* C17H17BrO3 (space group P-1): r²SCAN+rVV10 C 2p PDOS per atom integrated over occupied states 2.8, occupied C 2p band center relative to the valence band maximum -4.58 eV, H 1s PDOS per atom integrated over occupied states 0.7, occupied H 1s band center relative to the valence band maximum -5.15 eV, O 2p PDOS per atom integrated over occupied states 4.5, occupied O 2p band center relative to the valence band maximum -3.67 eV
* Mn5Nb2Ti3 (space group R3m): r²SCAN calculated density 6.61 g/cc, energy of cohesion 4.32 eV per atom, N(EF) 0.838 per eV per atom
* Sn2PtHf6 (space group P-62m): r²SCAN unscreened Drude ħω_p 4.10 eV, lowest bare plasma energy over all polarisations 2.02 eV, lowest-energy plasmon 16.06 eV, solar absorptance of an opaque sample 44 %, VLT (10 nm film) 25 %, width of the hyperbolic region 0.00 eV
* Nb4SrO6 (space group P4/mmm), neutral v_{Nb} center, site 1d at 0.5 0.5 0.5, Nb-rich: r²SCAN formation energy before relaxation 2.11 eV, Δμ_tot 0.0 μB
* Zr4B6S (space group P63/mmc): GGA-PBEsol formation energy from the elements -1.20 eV per atom
* Hf6O11F2 (space group P-1): r²SCAN average surface energy of the equilibrium crystal shape 0.69 J m⁻², dominant facet family's share of the equilibrium crystal shape (ECS) area 61 %, flatness of the Wulff construction 3.4, elongation of the crystal's equilibrium form 1.1, Wulff crystal sphericity 0.67, energy of formation of a 5 nm nanocrystal -3.711 eV per atom
* Ga3Pt4Ca2 (space group Cmce): r²SCAN small-sphere absorption in water over the 400–700 nm range 21 μm²/μm³, small-sphere absorption in water over the 700–1350 nm range 4.6 μm²/μm³
* CrAlS3 (space group Cmc21): r²SCAN+rVV10 electron band mass 1.20 m_e
* Nb2Ru2Zn (space group Cmcm): r²SCAN small-sphere absorption in water over the 400–700 nm range 7.3 μm²/μm³, small-sphere absorption in water over the 700–1350 nm range 3.4 μm²/μm³
* IrNiCoFe (space group Pmmm): r²SCAN logarithmic derivative of the magnetic moment with respect to volume 0.90, bulk modulus of elasticity 218 GPa
* Fe2Pd6Ge (space group Fmmm): r²SCAN Fe 3d PDOS per atom integrated over occupied states 6.4, EF-referenced center of mass of the occupied Fe 3d partial DOS -3.99 eV, Pd 4d PDOS per atom integrated over occupied states 9.3, EF-referenced center of mass of the occupied Pd 4d partial DOS -3.18 eV, Ge 4s PDOS per atom integrated over occupied states 1.4, EF-referenced center of mass of the occupied Ge 4s partial DOS -9.61 eV
* C22H28I2N4O2PtS2 (space group P-1): r²SCAN+rVV10 hole mass along the a-axis 7.3 m_e
* Bi5SbAs3Se3 (space group Cm): MACE-MPA-0 (machine-learned potential) (remark: doubtful: it relaxed to a cell whose proportions differ from the given one's by over 8%) bulk modulus B0 35 GPa
* Na3Tl3VCl8 (space group R-3m): r²SCAN+U+rVV10 TCW -0.99 K
* CuAlTe2 (001) covered by cubic CuI (100), coincidence cell 3: r²SCAN+rVV10 with dielectric-dependent hybrid r²SCAN band edges (remark: not checked against measurements) hole barrier from CuI into CuAlTe2 -0.16 eV, electron barrier from CuAlTe2 into CuI 0.55 eV
* Ni3RhB2 (space group C2/m): r²SCAN interband ε2 averaged over 800–2500 nm 36
* amorphous Al54La46 oxide: r²SCAN+rVV10 (remark: a learned potential made the glass) mass density (ρ) 4.829 g/cc, tensile modulus 98.293 GPa, average cation coordination 5.471, average bond distance 2.193 angstrom, E_form -3.486 eV per atom
* Ca2ZrTiSi2O10 (space group P-1): r²SCAN formation energy from the elements -3.38 eV per atom
* francisite-type YCu3O8Se2Cl: r²SCAN+U energy above the ground-state hull 0.0 meV/atom, calculated density 4.78 g/cc
* VDyO4 (space group I41/a): r²SCAN B/G ratio 2.43, longitudinal wave speed cL 6.18 km s⁻¹, shear wave velocity 3.19 km s⁻¹, mean acoustic wave velocity 3.57 km s⁻¹, Debye temperature (ΘD) 467 K, minimum phonon thermal conductivity 1.4 W/mK
* Pd4Ni (space group R-3m): r²SCAN + spin-orbit coupling μ_orb of Ni (spins ∥ c) 0.068 μB, Ni orbital moment for magnetization along the a axis 0.057 μB
* BeTe (space group F-43m): HSE theoretical bandgap 2.67 eV [measured: band gap 2.8 eV (zinc blende, 300 K, indirect, optical reflection)]
* Ni2Fe3 (space group R-3m): r²SCAN + spin-orbit coupling μ_orb of Ni (spins ∥ c) 0.048 μB, Ni orbital moment for magnetization along the a axis 0.049 μB
* Ag3BaSb2(100) slab (space group C2/m), 7.9 Å film: r²SCAN surface formation energy 0.70 J m⁻²
* InN (0001)A on top of BaSe3 (100): r²SCAN+rVV10 interfacial work of separation 1.33 J m⁻², minimum interfacial distance 1.81 angstrom, interfacial dipole -0.33 eV
* WCa2Na3O6 (space group C2/m): r²SCAN+U avg. Bader vol. (Na) 8.3 Å^3, avg. Bader vol. (Ca) 11.4 Å^3, avg. Bader vol. (W) 10.0 Å^3, avg. Bader vol. (O) 15.8 Å^3
* Sr2CmRuO6 (space group P21/c): r²SCAN electron density-of-states effective mass 0.58 m_e, effective DOS Nc (T = 300 K) 1.1e+19 per cm³, E(next same-spin CB) − E(lowest CB) 0.00 eV, opposite-spin CB edge relative to the overall CB minimum 2.52 eV, hole effective mass 1.2 m_e, hole DOS effective mass 1.0 m_e
* Al2BeSiN4 (space group I-42m), electron transport: r²SCAN + spin-orbit coupling peak τ-scaled power factor σS²/τ at 300 K under the constraint abs(S) ≥ 100 μV K⁻¹ 2.8 ×10¹⁰ W/(m K² s), peak τ-scaled power factor σS²/τ at 600 K under the constraint abs(S) ≥ 100 μV K⁻¹ 19 ×10¹⁰ W/(m K² s)
* Tl3TaSe2S2 (space group Fmm2): r²SCAN+rVV10 conduction-band effective mass along b 0.49 m_e, electron effective mass along c 0.97 m_e, electron effective mass along the a axis 3.0 m_e
* Cu2TiTe3 (space group C2/m), N on Te's site, site 4i at 0.09 0 0.83, in the growth that favours it most: r²SCAN with HSE06 band edges formation energy E_f of the defect with charge 0 for a Fermi level at the top of the valence band 2.04 eV, formation energy E_f of the defect with charge -1 for a Fermi level at the top of the valence band 2.06 eV
* PbS3 (space group P21/m): HSE06 + spin-orbit coupling ratio of electrical conductivity to relaxation time at 300 K without doping 1.4e-05 ×10¹⁸ per Ω m s, ratio of electrical conductivity to relaxation time at 600 K without doping 0.013 ×10¹⁸ per Ω m s, ratio of electrical conductivity to relaxation time at 900 K without doping 0.16 ×10¹⁸ per Ω m s
* CrPdSbO6 (space group P42nm): r²SCAN+U slope of Eg versus pressure 10.9 meV/GPa, theoretical volume deformation potential of the band gap aV -2.41 eV, theoretical logarithmic volume derivative of the minimum direct bandgap -2.41 eV, logarithmic derivative of the magnetic moment with respect to volume 0.17, bulk modulus of elasticity 222 GPa